| Crystal | Symmetry | Method | Absorption cross section per unit volume of a small sphere in water from 400 to 700 nm [μm²/μm³] | Absorption cross section per unit volume of a small sphere in water from 700 to 1350 nm [μm²/μm³] |
|---|---|---|---|---|
| tetragonal AlAuPt2 | P4/mmm, No. 123 | DFT (r2SCAN) | 13 | 2.1 |
| trigonal Cu2Ge2ScY | P-3m1, No. 164 | DFT (r2SCAN) | 18 | 4.8 |
| Hf3AlN | Cmcm | DFT (r2SCAN) | 16 | 6.6 |
| tetragonal Ga10PtY2 | I4/mmm, No. 139 | DFT (r2SCAN) | 10 | 3.6 |
| hexagonal C12Ca | P6/mmm, No. 191 | r2SCAN+rVV10 | 38 | 16 |
| tetragonal Ga2InSe4 | P-42m, No. 111 | r2SCAN+rVV10 | 2.8 | 21 |
| rhombohedral NPtTi2 | R-3m, No. 166 | DFT (r2SCAN) | 15 | 4.5 |
| tetragonal Au2CaGe2 | I4/mmm, No. 139 | DFT (r2SCAN) | 14 | 8.8 |